Computed values

At the LDA level, Zr2N2ClBr (space group R3m) shows a conventional cell volume (hexagonal axes, 18 atoms) of 311.2 Å³.
According to PBE, intermetallic Li2BaSn (space group Pmmn) has a conventional cell volume (8 atoms) of 228.6 Å³.
According to LDA, intermetallic GaSn11 (space group Cm) has a conventional cell volume of 608.8 Å³ and a number of formula units Z of 2.
At the r2SCAN level, CaMoRuP2 (space group I-4m2) shows a conventional cell volume of 167.7 Å³, a number of atoms in the cell of 10 and a volume per atom of 16.77 Å³.
At the LDA level, Sn3ZnO4 (space group Amm2) shows a conventional cell volume (16 atoms) of 267.0 Å³.
At the GAM level, HfTaNb4N6 (space group P-6m2) shows a conventional cell volume of 130.7 Å³ and a number of formula units Z of 1.
According to r2SCAN, strontium magnesium silicide (Sr15Mg16Si16) (space group I4mm) has a conventional cell volume of 2467 Å³, a number of atoms in the cell of 94 and a volume per atom of 26.24 Å³.
At the PBEsol level, TlAsTe2 (space group R3m) shows a conventional cell volume (hexagonal axes) of 355.4 Å³, a number of formula units Z of 3 and a volume per atom of 29.62 Å³.
At the r2SCAN level, tungsten rhenium aluminum silicide (W8ReAl2Si6) (space group I4mm) shows a conventional cell volume (Z = 2) of 485.9 Å³ and a volume per atom of 14.29 Å³.
According to r2SCAN, NaGe (space group C2/c) has a conventional cell volume of 787.2 Å³ and a number of formula units Z of 16.
According to LDA, In2SbI (space group P-6m2) has a conventional cell volume of 283.7 Å³ and a number of formula units Z of 2.
At the r²SCAN+rVV10 level, InAlSnF6 (space group Cm) shows a conventional cell volume (Z = 2) of 270.0 Å³.
At the PW91 level, ScAlO3 (space group C2/c) shows a conventional cell volume (20 atoms) of 193.6 Å³.
According to r2SCAN, magnesium cadmium zinc selenide (MgCd2ZnSe4) (space group Amm2) has a conventional cell volume (16 atoms) of 425.1 Å³.
At the r2SCAN level, rock-salt LaO (space group Fm-3m) shows a conventional cell volume of 136.5 Å³, a number of formula units Z of 4 and a volume per atom of 17.06 Å³.
According to r2SCAN, CSi4 (space group R-3m) has a conventional cell volume (hexagonal axes) of 479.4 Å³, a number of formula units Z of 6 and a volume per atom of 15.98 Å³.
According to PET-MAD-S 1.6 (machine-learned potential), K2Fr4I3Cl3 (space group P-3m1) has a conventional cell volume (12 atoms) of 560.8 Å³.
According to r²SCANh, TcZn16P7N24 (space group Pm) has a conventional cell volume of 509.3 Å³ and a number of atoms in the cell of 48.
According to r²SCAN+rVV10, Ba3Si2B6O16 (space group P-1) has a conventional cell volume of 305.4 Å³, a number of atoms in the cell of 27 and a volume per atom of 11.31 Å³.
According to r²SCAN-L, AlZr4SiC2 (space group P-6m2) has a conventional cell volume of 134.0 Å³, a number of atoms in the cell of 8 and a volume per atom of 16.76 Å³.
According to LDA, RbYTe2O6 (space group Pnma) has a conventional cell volume (40 atoms) of 652.0 Å³.
According to PBE, zirconium titanium silicide (ZrTiSi) (space group P-62m) has a conventional cell volume (Z = 3) of 159.0 Å³.
At the r2SCAN level, intermetallic W23OsRh48 (space group Pm) shows a conventional cell volume of 1027 Å³ and a number of atoms in the cell of 72.
At the r²SCAN+rVV10 level, intermetallic Nb2Co3Sn (space group P63/mmc) shows a conventional cell volume (12 atoms) of 167.7 Å³.